According to r²SCAN+rVV10, ML MoSSe (S side down) contacted by Ti2CCl2 has an unrelaxed W_sep of 0.308 J/m^2, an interfacial spacing of 3.158 Å, a WF of the contact of 4.622 eV and an E_vac(with sheet) − E_vac(without sheet) of -0.579 eV.
At the r²SCAN+U+rVV10 level, Mn3BrCl7 [P3m1] shows a closest Mn–Cl contact distance of 2.39 Å and a closest Mn–Br contact distance of 2.69 Å.
According to DFT-HSE06, the complex formed by a substitutional Sb dopant and a substitutional Si dopant in Ge has a pair binding energy (EF at the VBM, positive if bound) of -0.01 eV, a pair binding energy (EF at midgap, positive if bound) of -0.01 eV, a pair binding energy (EF at the CBM, positive if bound) of -0.01 eV and a pair binding energy (neutral defects, positive if bound) of -0.01 eV.
At the SevenNet-l3i5 (machine-learned potential) level, Na4TaNb3N8 [P-4] shows a c44 of 38.67 GPa, a polycrystalline Poisson's ratio ν (Hill average) of 0.306, a polycrystalline longitudinal sound velocity of 5.083 km s⁻¹, a vt (polycrystal) of 2.688 km s⁻¹ and a θD^el of 353.2 K.